DFT results

| crystal | symmetry | theory | result |
|---|---|---|---|
| HfMo2Se6 | P-3m1 | rev-vdW-DF2 | unit cell volume 192.6 Å³; number of formula units Z 1 |
| W2B | I4/mcm | PET-OMAD-S (machine-learned potential) | unit cell volume (12 atoms) 145.9 Å³ |
| Rb<sub>6</sub>TeSe<sub>2</sub> | Immm | DFT-LDA | conventional cell volume 751.6 Å³; number of atoms in the cell 18; volume per atom 41.75 Å³ |
| PbMgSnSe<sub>3</sub> | Imm2 | HISS | volume of the conventional unit cell (Z = 2) 310.1 Å³ |
| AlSiHSe | P-3m1 | r2SCAN+rVV10 | unit cell volume (8 atoms) 166.9 Å³; volume per atom 20.86 Å³ |
| GaY<sub>3</sub>N<sub>4</sub> | Imm2 | SevenNet-l3i5 (machine-learned potential) | cell volume V (16 atoms) 257.9 Å³; volume per atom 16.12 Å³ |
| Ba<sub>3</sub>Mg<sub>2</sub>CdB<sub>3</sub>O<sub>9</sub>F<sub>3</sub> | R3 | SevenNet-0 (machine-learned potential) | volume of the conventional unit cell (hexagonal axes, Z = 3) 914.7 Å³ |
| Ta<sub>5</sub>NbC<sub>6</sub> | Pmmm | CHGNet 0.3.0 (machine-learned potential) | unit-cell volume 135.5 Å³; number of formula units Z 1 |
| TiSiO<sub>4</sub> | F-43m | r²SCAN | unit cell volume (Z = 4) 492.2 Å³ |
| MnFe<sub>3</sub> | P4/mmm | PET-OMat-S (machine-learned potential) | volume of the unit cell (Z = 1) 44.93 Å³ |
| LuTi<sub>2</sub>Ir<sub>2</sub> | Fmmm | r²SCAN | volume of the conventional unit cell 377.0 Å³; number of formula units Z 4 |
| PtNi | R-3m | HSE | cell volume V (hexagonal axes) 81.64 Å³; number of formula units Z 3 |
| SbS | C2/c | r2SCAN+rVV10 | cell volume 932.5 Å³; number of formula units Z 16; volume per atom 29.14 Å³ |
| LaYAl<sub>2</sub>O<sub>6</sub> | P-3m1 | r²SCAN | cell volume V 126.2 Å³; number of formula units Z 1 |
| Rb<sub>2</sub>NaScAs<sub>2</sub>O<sub>6</sub> | P-3m1 | r²SCAN | volume of the conventional unit cell 190.6 Å³; number of atoms in the cell 12; volume per atom 15.88 Å³ |
| NaZr<sub>3</sub>AsS<sub>4</sub> | P3m1 | r2SCAN+rVV10 | unit cell volume 188.0 Å³; number of atoms in the cell 9; volume per atom 20.89 Å³ |
| CrRh<sub>5</sub> | P4/mmm | SevenNet-0 (machine-learned potential) | unit cell volume (6 atoms) 84.15 Å³ |
| Sr<sub>3</sub>Ge<sub>2</sub>Sb<sub>4</sub> | P2<sub>1</sub>/c | r2SCAN+rVV10 | unit cell volume (Z = 4) 1179 Å³ |
| Ga<sub>5</sub>PAs<sub>4</sub> | I-4 | HISS | cell volume 438.3 Å³; number of formula units Z 2 |
| HfNbCS | P-6m2 | GGA-PBEsol | volume of the unit cell 111.0 Å³; number of atoms in the cell 8 |
| BaPd<sub>2</sub>Ga | R-3m | r²SCAN | unit cell volume (hexagonal axes, 12 atoms) 284.0 Å³ |
| Mo | Im-3m | GGA-PBE | conventional cell volume (2 atoms) 31.52 Å³; volume per atom 15.76 Å³ |
| RbCdIn<sub>7</sub> | P4/mmm | r2SCAN+rVV10 | unit cell volume 253.6 Å³; number of formula units Z 1; volume per atom 28.18 Å³ |
| ZnS | P63/mmc | GGA-PBEsol | volume of the unit cell 76.79 Å³; number of formula units Z 2 |